Calculated properties

Calculations on antiperovskite Rb3OBr with r2SCAN + SOC (remark: The undoped crystal's own electrons and holes change the coefficient by 10 μV/K or more up to 10¹⁸ per cm³ at 600 K and up to 10¹⁹ at 900 K, and the second set's often at heavier doping and lower temperature too. Those values, of which some even have their sign reversed, hang on the gap, and on giving electrons and holes the same relaxation time. r2SCAN usually makes a gap too narrow. HSE06 gives these bands a gap of 1.61 eV) yield a S (undoped, τ ∝ 1/DOS, 600 K) of -676 μV K⁻¹ and a S (undoped, τ ∝ 1/DOS, 900 K) of -444 μV K⁻¹.

Calculations on Mg5PtAu6 (space group Immm) with r2SCAN yield an interband ε_2 averaged over 800–2500 nm of 49.

With r2SCAN, we obtain for LaY7O12 (space group C2/c) an average linear thermal expansion coefficient at 100 K of 2.1 10⁻⁶/K, an average linear thermal expansion coefficient at 200 K of 5.2 10⁻⁶/K, an average linear thermal expansion coefficient at room temperature of 6.6 10⁻⁶/K, an average linear thermal expansion coefficient at 400 K of 7.3 10⁻⁶/K, an average linear thermal expansion coefficient at 500 K of 7.6 10⁻⁶/K and an average linear thermal expansion coefficient at 700 K of 7.9 10⁻⁶/K.

Calculations on Nb3Ru4Zn (space group R-3m) with PET-OMat-S (machine-learned potential) yield a volume per atom of 16 Å^3/atom.